compound	symmetry	case	theory	remark	result
BaYCuS3	Cmcm	+1.12% shear strain between [001] and [010]	DFT-r2SCAN	-	energy relative to the unstrained cell 0.112 meV/atom; shear stress 0.138 GPa
ZnHgTi2O6	R3	+2.4% uniaxial deformation along [0001]	PET-OMAD-S (machine-learned potential)	-	energy relative to the unstrained cell 2.988 meV/atom; uniaxial stress, positive in tension 3.620 GPa
MgCdSSe	P3m1	under biaxial strain of -1.5% in the (0001) plane, other dimensions fixed	PBEsol+D3	-	energy relative to the unstrained cell 4.785 meV/atom; mean in-plane stress, positive in tension -2.140 GPa
Al4P2AsSb	Amm2	-0.75% (001) biaxial strain	DFT (LDA)	-	energy relative to the unstrained cell 0.915 meV/atom; mean in-plane stress, positive in tension -0.861 GPa
Hf2PtS2Se4	Cm	-2% uniaxial deformation along [001]	r2SCAN+D3(BJ)	-	energy relative to the unstrained cell 0.631 meV/atom; uniaxial stress, positive in tension -0.378 GPa
MgZn3O4	Cmmm	ε = -2.4% along [100], all other strain components zero	DFT-r2SCAN	-	energy relative to the unstrained cell 5.277 meV/atom; uniaxial stress, positive in tension -7.857 GPa
Ba2MnZn2As2O2	I4/mmm	-0.5% biaxial strain in the (001) plane	PET-OMat-S (machine-learned potential)	-	energy relative to the unstrained cell 0.423 meV/atom; mean in-plane stress, positive in tension -0.676 GPa
D019 Ni3Sn	-	-2% uniaxial deformation along [0001]	MACE-MPA-0 (machine-learned potential)	-	energy relative to the unstrained cell 3.487 meV/atom; uniaxial stress, positive in tension -4.310 GPa
CdGa4Sb4Se	R3m	+1.6% (0001) biaxial strain	DFT-r2SCAN	-	energy relative to the unstrained cell 4.973 meV/atom; mean in-plane stress, positive in tension 1.771 GPa
Ba2BiSbO6	C2/m	+3% uniaxial strain along [100]	PET-OMat-S (machine-learned potential)	-	energy relative to the unstrained cell 6.443 meV/atom; uniaxial stress, positive in tension 4.225 GPa
NaIn2I3	Immm	-3% biaxial strain in the (010) plane	DFT-r2SCAN	-	energy relative to the unstrained cell 10.52 meV/atom; mean in-plane stress, positive in tension -1.545 GPa
L12 CrNi3	Pm-3m	-2% uniaxial strain along [001]	SevenNet-l3i5 (machine-learned potential)	-	energy relative to the unstrained cell 2.122 meV/atom; uniaxial stress, positive in tension -3.020 GPa
Co3RuNi4Si4	P-1	-2% biaxial strain in the (100) plane	MACE-MPA-0 (machine-learned potential)	-	energy relative to the unstrained cell 8.756 meV/atom; mean in-plane stress, positive in tension -6.202 GPa
Zn5Se4Te	I-4m2	+1% (100) biaxial strain	PET-OMAD-S+D3(BJ) (machine-learned potential)	-	energy relative to the unstrained cell 1.631 meV/atom; mean in-plane stress, positive in tension 1.149 GPa
LiCu3ZrTe4	P-43m	[001], [110] shear strain component = +1.2%	PET-OMat-S (machine-learned potential)	-	energy relative to the unstrained cell 0.131 meV/atom; shear stress 0.132 GPa
AlB2N3	Cmc21	+1% (001) biaxial strain	PET-OMat-S (machine-learned potential)	-	energy relative to the unstrained cell 3.165 meV/atom; mean in-plane stress, positive in tension 6.835 GPa
Al2CO (aluminum monoxycarbide)	I-42d	+2% uniaxial deformation along [100]	DFT-PBEsol	-	energy relative to the unstrained cell 1.177 meV/atom; uniaxial stress, positive in tension 1.793 GPa
antiperovskite Ca3SnO	Pm-3m	+2.25% biaxial strain in the (110) plane	DFT-PBEsol	-	energy relative to the unstrained cell 8.810 meV/atom; mean in-plane stress, positive in tension 2.937 GPa
Mg2Cd3S4Se	Imm2	+1.5% biaxial strain in the (001) plane, other dimensions held	DFT-PBEsol	-	energy relative to the unstrained cell 4.102 meV/atom; mean in-plane stress, positive in tension 1.736 GPa
Mg2CdZnO4	P4mm	-3% (001) biaxial strain	BLYP	doubtful: it relaxed to a cell whose proportions differ from the given one's by over 8%	energy relative to the unstrained cell 0.890 meV/atom; mean in-plane stress, positive in tension -0.994 GPa
B19 VPt	-	ε = +1.6% along [010], all other strain components zero	MACE-MPA-0 (machine-learned potential)	-	energy relative to the unstrained cell 4.580 meV/atom; uniaxial stress, positive in tension 6.195 GPa
YAlO3	Imma	-3% uniaxial strain along [100], other dimensions held	DFT-r2SCAN	-	energy relative to the unstrained cell 12.22 meV/atom; uniaxial stress, positive in tension -13.36 GPa
Ba3MoO6	C2/m	under biaxial strain of +2% in the (010) plane, other dimensions fixed	PET-MAD-S 1.6 (machine-learned potential)	-	energy relative to the unstrained cell 9.319 meV/atom; mean in-plane stress, positive in tension 4.162 GPa
GaAl3N4	P-43m	+0.75% biaxial strain in the (001) plane	PET-MAD-S 1.6 (machine-learned potential)	-	energy relative to the unstrained cell 1.161 meV/atom; mean in-plane stress, positive in tension 2.217 GPa